r²SCAN+rVV10 gives CsNaAg2Cl4 [I222] an electron density-of-states effective mass of 0.64 m_0, a N_c at 300 K of 1.3e+19 per cm³, an energy separation to the next conduction band of 1.65 eV, a m_h of 0.91 m_0, a m_h* (DOS) of 0.93 m_0 and a 300 K effective density of valence-band states N_V of 2.2e+19 per cm³.
r²SCAN predicts that RbGdMo₂O₈ [P3̄m1, trigonal] has an electron density-of-states effective mass of 1.7 m_0, a N_c at 300 K of 5.6e+19 per cm³, an energy difference from the first conduction band to the next with the same spin of 0.00 eV, a spin splitting between the conduction band edges of 0.14 eV, a m_h of 5.8 m_0 and a m_h* (DOS) of 13 m_0.